{"compound": "Ba2FeIrO6", "space_group": "P-3m1", "method": "r²SCAN+U", "absolute value of the spin moment μS at the Fe site (SOC included) [μ_B]": 3.87, "absolute value of the spin moment μS at the Ir site (SOC included) [μ_B]": 0.78, "net spin magnetic moment including spin–orbit interaction [μB per formula unit]": 0.82}
{"compound": "bismuth chromium fluoride (BiCrF6)", "space_group": "R-3, no. 148", "method": "r²SCAN+U", "absolute value of the spin moment μS at the Cr site (SOC included) [μ_B]": 2.41, "net spin magnetic moment including spin–orbit interaction [μB per formula unit]": 3.00}
{"compound": "intermetallic Ni5Pt", "space_group": "Amm2, no. 38", "method": "r²SCAN", "absolute value of the spin moment μS at the Ni site (SOC included) [μ_B]": 0.85, "absolute value of the spin moment μS at the Pt site (SOC included) [μ_B]": 0.36, "net spin magnetic moment including spin–orbit interaction [μB per formula unit]": 4.23}
{"compound": "intermetallic Fe2RhPt8", "space_group": "C2/m, no. 12", "method": "r²SCAN", "absolute value of the spin moment μS at the Fe site (SOC included) [μ_B]": 3.45, "absolute value of the spin moment μS at the Rh site (SOC included) [μ_B]": 0.68, "absolute value of the spin moment μS at the Pt site (SOC included) [μ_B]": 0.31, "net spin magnetic moment including spin–orbit interaction [μB per formula unit]": 9.79}
{"compound": "lead plutonium chloride (PbPuCl6)", "space_group": "R-3, no. 148", "method": "r²SCAN+U", "absolute value of the spin moment μS at the Pu site (SOC included) [μ_B]": 3.69, "net spin magnetic moment including spin–orbit interaction [μB per formula unit]": 3.84}
{"compound": "cerium actinium chromium oxide (CeAc2CrO6)", "space_group": "Fm-3m, no. 225", "method": "r²SCAN+U", "absolute value of the spin moment μS at the Ce site (SOC included) [μ_B]": 0.83, "absolute value of the spin moment μS at the Cr site (SOC included) [μ_B]": 2.34}
{"compound": "indium plutonium tin chloride (InPuSn2Cl8)", "space_group": "P-1, no. 2", "method": "r²SCAN+U", "absolute value of the spin moment μS at the Pu site (SOC included) [μ_B]": 4.55, "net spin magnetic moment including spin–orbit interaction [μB per formula unit]": 4.85}
{"compound": "lanthanum manganese tin carbide (La21Mn8Sn7C12)", "space_group": "Fm-3m, no. 225", "method": "r²SCAN", "absolute value of the spin moment μS at the Mn site (SOC included) [μ_B]": 2.18}
{"compound": "CeVSbO6", "space_group": "P-31c", "method": "r²SCAN+U", "absolute value of the spin moment μS at the Ce site (SOC included) [μ_B]": 0.27, "absolute value of the spin moment μS at the V site (SOC included) [μ_B]": 1.39, "net spin magnetic moment including spin–orbit interaction [μB per formula unit]": 1.99}
{"compound": "lead manganese iodide (PbMn2I8)", "space_group": "C2/m, no. 12", "method": "r²SCAN+U+rVV10", "absolute value of the spin moment μS at the Mn site (SOC included) [μ_B]": 4.47}
{"compound": "SrPuO2I", "space_group": "P2_1/m, no. 11", "method": "r²SCAN+rVV10", "absolute value of the spin moment μS at the Pu site (SOC included) [μ_B]": 3.94}
{"compound": "sodium thallium neptunium bromide (NaTl2NpBr6)", "space_group": "P2_1/c, no. 14", "method": "r²SCAN+U", "absolute value of the spin moment μS at the Np site (SOC included) [μ_B]": 3.65, "net spin magnetic moment including spin–orbit interaction [μB per formula unit]": 3.88}